Computed values

[r2SCAN+SOC] orthorhombic B1 In4 Sb5 in Imm2, No. 44: conventional cell volume = 624.3 Å³, number of formula units Z = 2
[N12] cubic Al1 Fe1 Ru1 Ta1 in F4̄3m, No. 216: cell volume V = 215.6 Å³, number of formula units Z = 4
[r²SCAN] ThGeSe in I4/mmm: unit cell volume = 291.0 Å³, number of formula units Z = 4
[SevenNet-l3i5 (machine-learned potential)] rhombohedral Mg3 O5 Si1 in R3m, No. 160: volume of the conventional unit cell (hexagonal axes, Z = 9) = 901.3 Å³